formula; symmetry; lab value; method; result
Sb(TeO3)Cl; Pnma; -; hybrid DFT (HSE06); "electronic permittivity 4.26; refractive index 2.06; birefringence 0.182; reflectance below the gap 0.121; electronic polarisability 13.5 Å³ per formula unit"
B-type dysprosium oxide; -; "refractive index 2.035 (B, at 589 nm); Dy2O3 (phase not stated): electronic permittivity 3.42 (optical-region permittivity, evaporated thin film, amorphous or polycrystalline)"; hybrid DFT (HSE06); "electronic permittivity 3.89; refractive index 1.97; birefringence 0.037; reflectance below the gap 0.107; electronic polarisability 8.01 Å³ per formula unit"
ScInSe2; R-3m; -; hybrid DFT (HSE06); "electronic permittivity 9.87; refractive index 3.14; birefringence 0.300; reflectance below the gap 0.267; electronic polarisability 17.8 Å³ per formula unit"
LaCu3Co4O12; Im-3; -; hybrid DFT (HSE06); "electronic permittivity 7.66; refractive index 2.77; birefringence 0.000; reflectance below the gap 0.220; electronic polarisability 30.1 Å³ per formula unit"
Ga3PSe3; Pmn21; -; DFT (r2SCAN); "electronic permittivity 7.50; ionic permittivity 3.11; refractive index 2.74; birefringence 0.026; reflectance below the gap 0.216; electronic polarisability 27.1 Å³ per formula unit"
In2V2O7; I41md; -; HSE06, on the structure from r2SCAN+U; electronic permittivity 5.91
Sr3Al2N4; Pnna; -; DFT (r2SCAN); "electronic permittivity 5.02; ionic permittivity 15.2; refractive index 2.24; birefringence 0.021; reflectance below the gap 0.147; electronic polarisability 19.3 Å³ per formula unit"
Li2ZnSnS4; Pc; -; hybrid DFT (HSE06); "electronic permittivity 4.48; refractive index 2.12; birefringence 0.046; reflectance below the gap 0.128; electronic polarisability 22.0 Å³ per formula unit"